When CuSbF₈ [Cmme] is calculated with PBE, the magnetic moment per formula unit is 0.00 μB.